Computed values

At the DFT-r2SCAN level, LiRhAl$_{2}$ [Fm$\bar{3}$m] shows a heat of formation of -0.74 eV atom⁻¹.

According to DFT-r2SCAN, HgTiTe$_{2}$ [P6$_{3}$/mmc] has a heat of formation of -0.60 eV atom⁻¹.

At the DFT-r2SCAN level, Sr$_{3}$GeN [Pnma] shows a heat of formation of -0.68 eV atom⁻¹.

At the PET-OMat-S (machine-learned potential) level, Y2ScAlN4 [R-3m] shows a heat of formation of -1.56 eV atom⁻¹.